Computed values

formula & space group & functional & current-weighted average electron MFP ⟨ℓ⟩ at 300 K [nm] & magnitude of the current spin polarization [%] \\
\hline
CrPdPt2 & P4/mmm & PBEsol & 4.6 & 0.0 \\